HSE run on 1T-zirconium diselenide, Li_i finished: transition level above valence band (+1/0) = 0.96 eV, transition level below conduction band (+1/0) = 0.00 eV
r2SCAN+rVV10 with HSE06 band edges run on orthorhombic Ba2OSe (Pmn21), Se_i (remark: further charges may be stable) finished: transition level above valence band (0/-2) = 1.79 eV, transition level below conduction band (0/-2) = 1.10 eV
HSE run on hexagonal H6HfK2 (P-62m), Co_Hf (remark: further charges may be stable) finished: transition level above valence band (0/-1) = 3.10 eV, transition level below conduction band (0/-1) = 1.79 eV, transition level above valence band (-1/-2) = 4.63 eV, transition level below conduction band (-1/-2) = 0.26 eV
HSE run on orthorhombic C19H20O (Cmc21), V_H, at (0.09, 0.03, 0.13) on the 8b Wyckoff position finished: transition level above valence band (+1/0) = 1.09 eV, transition level below conduction band (+1/0) = 3.29 eV, transition level above valence band (0/-1) = 3.61 eV, transition level below conduction band (0/-1) = 0.77 eV
r2SCAN with HSE06 band edges run on triclinic O8P2SrZr (P-1), Mn_Zr (remark: further charges may be stable) finished: transition level above valence band (0/-1) = 2.63 eV, transition level below conduction band (0/-1) = 3.47 eV, transition level above valence band (-1/-2) = 3.61 eV, transition level below conduction band (-1/-2) = 2.49 eV
HSE run on trigonal BaBi4Mg5 (P-3m1), V_Ba finished: transition level above valence band (0/-1) = 0.00 eV, transition level below conduction band (0/-1) = 0.59 eV, transition level above valence band (-1/-2) = 0.03 eV, transition level below conduction band (-1/-2) = 0.56 eV
r2SCAN with HSE06 band edges run on monoclinic BaO8P2Zn2 (P21/c), Cl_O, 4e site (0.44, 0.65, 0.62) finished: transition level above valence band (+1/-1) = 3.80 eV, transition level below conduction band (+1/-1) = 2.31 eV
r2SCAN with HSE06 band edges run on columbite-type magnesium niobate, F_O, Wyckoff 8d, x = 0.08, y = 0.12, z = 0.59 finished: transition level above valence band (+1/0) = 3.96 eV, transition level above valence band (0/-1) = 4.19 eV
HSE run on orthorhombic ordered BaSe0.8S0.2 (Immm), N_Se, on the 4j site with fractional coordinates 0.5, 0, 0.1 finished: transition level above valence band (+1/0) = 0.87 eV, transition level below conduction band (+1/0) = 1.96 eV, transition level above valence band (0/-1) = 1.87 eV, transition level below conduction band (0/-1) = 0.97 eV
r2SCAN with HSE06 band edges run on chalcopyrite beryllium silicon nitride (I-42d), Si_N finished: transition level above valence band (+1/0) = 2.80 eV, transition level below conduction band (+1/0) = 2.07 eV, transition level above valence band (0/-1) = 3.80 eV, transition level below conduction band (0/-1) = 1.07 eV
r²SCAN run on Cu2O (Pn-3m), Cl on O's site next to Mg on Cu's site (remark: Cl_O–Mg_Cu(0) can rearrange into a lower defect; Cl_O–Mg_Cu can rearrange into a lower defect) finished: transition level above valence band (+1/0) = -0.07 eV, transition level above valence band (0/-1) = 0.95 eV
DD-RSH-CAM run on triclinic FS2SbSr (P-1), N_S, Wyck. 2i, x/a = 0.16, y/b = 0.38, z/c = 0.38 finished: transition level above valence band (+1/0) = 1.44 eV, transition level below conduction band (+1/0) = 1.01 eV, transition level above valence band (0/-1) = 1.69 eV, transition level below conduction band (0/-1) = 0.76 eV
DD-RSH-CAM run on Ca4GeN4 (P21/c), N vacancy, site 4e at 0.09 0.75 0.51 (remark: further charges may be stable) finished: transition level above valence band (+3/+2) = 0.86 eV, transition level below conduction band (+3/+2) = 2.04 eV, transition level above valence band (+2/+1) = 1.24 eV, transition level below conduction band (+2/+1) = 1.66 eV, transition level above valence band (+1/0) = 2.88 eV, transition level below conduction band (+1/0) = 0.02 eV
HSE run on rhombohedral As4Ga4HgSe (R3m), N_Se finished: transition level above valence band (0/-1) = 0.02 eV, transition level below conduction band (0/-1) = 0.96 eV
r2SCAN with HSE06 band edges run on orthorhombic Cd2MgS3 (Imm2), H_i finished: transition level above valence band (+1/-1) = 2.19 eV, transition level below conduction band (+1/-1) = 0.59 eV
r2SCAN with HSE06 band edges run on cubic ordered In0.125Ga0.875As (F-43m), Mg_Ga, at (0.5, 0.5, 0.5) on the 4b Wyckoff position finished: transition level above valence band (0/-1) = 0.03 eV, transition level below conduction band (0/-1) = 1.02 eV
DD-RSH-CAM run on orthorhombic BaSc2Te4 (Pnma), H_i finished: transition level above valence band (+1/-1) = 0.75 eV, transition level below conduction band (+1/-1) = 0.41 eV
HSE run on amorphous Ga2O3, interstitial N, mean over sites (remark: this method failed its lab check; a learned potential made the glass) finished: transition level above valence band (+1/-1) = 2.52 eV, transition level below conduction band (+1/-1) = 1.23 eV, transition level above valence band (0/-2) = 2.99 eV, transition level below conduction band (0/-2) = 0.76 eV, transition level above valence band (-1/-3) = 2.90 eV, transition level below conduction band (-1/-3) = 0.85 eV
r2SCAN with HSE06 band edges run on tetragonal zinc thiogallate (ZnGa2S4) (P-42m), Mg_Ga (remark: further charges may be stable) finished: transition level above valence band (0/-1) = 0.67 eV, transition level below conduction band (0/-1) = 2.50 eV
HSE run on 27R-SiC (R3m), interstitial H finished: transition level above valence band (+1/-1) = 1.83 eV, transition level below conduction band (+1/-1) = 1.09 eV
DD-RSH-CAM run on rhombohedral Al2MgSe4 (R-3m), Al_Se (remark: further charges may be stable) finished: transition level above valence band (+3/+2) = 0.92 eV, transition level below conduction band (+3/+2) = 1.77 eV, transition level above valence band (+2/+1) = 1.25 eV, transition level below conduction band (+2/+1) = 1.44 eV, transition level above valence band (+1/-1) = 1.53 eV, transition level below conduction band (+1/-1) = 1.16 eV
HSE run on cubic AgBa2Sb (Fm-3m), O_Sb finished: transition level above valence band (+1/0) = 0.28 eV, transition level below conduction band (+1/0) = 0.20 eV
r2SCAN with HSE06 band edges run on orthorhombic Hg2S3Zn (Cmc21), S_i finished: transition level above valence band (+2/+1) = 0.50 eV, transition level below conduction band (+2/+1) = 0.76 eV, transition level above valence band (+1/0) = 0.51 eV, transition level below conduction band (+1/0) = 0.75 eV
HSE run on orthorhombic silver thioarsenate (Ag3AsS4) (Pmn21), S_As finished: transition level above valence band (+1/0) = 0.99 eV, transition level below conduction band (+1/0) = 0.58 eV, transition level above valence band (0/-1) = 1.09 eV, transition level below conduction band (0/-1) = 0.48 eV